First-principles data

YSnSb4Te4 (R-3m) by r²SCAN -> total spin moment 0.00 μB/formula unit
FeCo4Al5 (P4/mmm) by r²SCAN -> total magnetization 0.00 μB per formula unit
NiCl2 (P63mc) by HSE (remark: other calculations of this phase find no net moment) -> net moment 2.00 μB/formula unit
VMoSe3Te (P3m1) by TM -> total magnetization 0.90 μB per formula unit
rock-salt GeTe by r²SCAN+rVV10 -> net magnetic moment per f.u. 0.00 Bohr magnetons
V2FeBeAs2 (P-4m2) by r²SCAN+rVV10 -> magnetic moment per formula unit 0.95 μB
Pd3Se2 (R32) by r²SCAN -> net moment per formula unit 0.00 μB
K2NiF4-type Eu2TiO4 by r²SCAN+rVV10 -> magnetic moment per formula unit 13.91 μB
Sc3Zr2Si3 (P63/mcm) by r²SCAN -> magnetic moment 0.00 μB/formula unit
ReMoS2Se2 (P-6m2) by DFT-LDA -> total magnetic moment 0.00 μB per formula unit
Li2PdSi3 (P63/mmc) by r²SCAN -> total spin moment 0.00 μB per formula unit
CsTi3Sn2Sb3 (P6/mmm) by r²SCAN+rVV10 -> total magnetic moment per formula unit 0.00 μB